DFT results

compound  space group  theory  result
tetragonal SrPd2P4  I4/mmm, No. 139  r2SCAN  conventional cell volume 271.4 Å³; number of formula units Z 2
monoclinic PdNi5  C2/m, No. 12  PBE  conventional cell volume 140.9 Å³; number of atoms in the cell 12; volume per atom 11.74 Å³
tetragonal MoNi3Zn2  P4/mmm, No. 123  mBEEF  conventional cell volume 71.66 Å³; number of formula units Z 1
orthorhombic Ba2Nd2Co4O11  Pmmm, No. 47  r2SCAN  conventional cell volume 236.5 Å³; number of formula units Z 1